DFT results

GeSi₂N₄ (#11) by CHGNet 0.3.0+D3(BJ) (machine-learned potential) -> conventional cell volume 155.2 Å³, number of formula units Z 2, volume per atom 11.08 Å³
Au2InSn2Si3 (P-3m1) by DFT-r2SCAN -> conventional cell volume (16 atoms) 366.7 Å³
Zr₂Al (#139) by revTPSS -> conventional cell volume (6 atoms) 122.1 Å³
Pt₅Cu (#65) by DFT-r2SCAN -> conventional cell volume (Z = 2) 176.5 Å³, volume per atom 14.71 Å³
CsNbS₃ (#221) by DFT-PBEsol -> conventional cell volume (Z = 1) 115.7 Å³
CaSrMgMoO₆ (#216) by DFT-HSE06 -> conventional cell volume (40 atoms) 478.6 Å³, volume per atom 11.97 Å³
Li2Ba2MoO6 (C2/m) by DFT-r2SCAN -> conventional cell volume (22 atoms) 289.7 Å³
CuGe₂Sn₃O₆ (#99) by rev-vdW-DF2 -> conventional cell volume 193.6 Å³, number of formula units Z 1, volume per atom 16.13 Å³